NaBiS2 in R-3m | GGA-PBEsol | cell volume V (hexagonal axes, Z = 3) 281.2 Å³
HoRu2Ge2 in I4/mmm | r²SCAN | unit cell volume (10 atoms) 177.9 Å³
TaMnIr<sub>2</sub> in #225 | r²SCAN | volume of the unit cell (Z = 4) 245.6 Å³
Pb<sub>2</sub>CdS<sub>3</sub> in #71 | GGA-PBEsol | volume of the conventional unit cell (Z = 2) 284.3 Å³
CoFe in Cmmm | EAM (force field) | cell volume (4 atoms) 45.41 Å³ | volume per atom 11.35 Å³
Lu<sub>3</sub>Ag<sub>2</sub>Al in #164 | PET-OMAD-S (machine-learned potential) | volume of the conventional unit cell (Z = 1) 129.6 Å³ | volume per atom 21.60 Å³
Sr<sub>4</sub>RuN<sub>4</sub> in #15 | r²SCAN | unit cell volume (36 atoms) 666.1 Å³
ZnCdSn<sub>2</sub>P<sub>3</sub>As in #1 | GGA-PBEsol | cell volume 194.4 Å³ | number of formula units Z 1